Calculated properties

When NaBa$_2$AgBr$_6$ (space group No. 146) (at 1 GPa) is calculated with r2SCAN, the volume is 32.7 Å³ per atom.
We ran r2SCAN+rVV10 on YCrO3 (space group Pnma) (remark: not the ground state) and found that its calculated band gap is 2.02 eV.
We ran r2SCAN+rVV10 on amorphous Si52H25C23 at 2.187 g/cm³ (remark: a learned potential made the glass) and found that its electronic dielectric constant is 9.87 and its static dielectric constant is 12.9.
We ran r2SCAN on Ta3C2P (space group P63/mmc) and found that its energy of formation is -0.78 eV per atom.
We ran r2SCAN+rVV10 on Ta$_4$Pd$_3$Se$_{16}$ (space group No. 12) and found that its states at the Fermi level is 0.22 per eV per atom.
When La4S2TeSeH4 (space group C2/m) (+1.5% biaxial strain in the (010) plane, other dimensions held) is calculated with SevenNet-0 (machine-learned potential), the energy relative to the unstrained cell is 4.075 meV/atom and the mean in-plane stress, positive in tension is 2.177 GPa.
When the (100) D03 Fe$_3$Ga surface is calculated with r2SCAN, the surface energy is 2.07 J/m².
We ran HSE06 on BaPd$_2$P$_3$ (space group No. 14) and found that its calculated least direct gap is 0.35 eV, its calculated band gap with spin-orbit coupling is 0.28 eV and its calculated least direct gap with spin-orbit coupling is 0.35 eV.
When a sheet of HfSn2Se6 (space group R-3) (2 layers) is calculated with HSE06+D3, the cleavage energy is 0.22 J/m².
Experiment gives CeAl3 (P63/mmc) an ordered moment of 0.3 μB (for Ce). When α-CeAl3 (space group P63/mmc) is calculated with r2SCAN, the largest spin moment within a sphere is 0.87 μB.
When BaTi$_{10}$O$_{20}$ (space group No. 2) is calculated with r2SCAN+U, the nearest neighbours (Ti–O) is 1.88 Å and the nearest neighbours (Ba–O) is 2.93 Å.
When ThSnS (space group No. 129) is calculated with HSE06, the calculated band gap with spin-orbit coupling is 0.00 eV.